compound & symmetry & method & lowest optical phonon at the zone centre (negative if imaginary) [cm⁻¹] \\
\hline
Li2BeZnSb2 & P-4m2 & GGA-PBEsol & 57.15 \\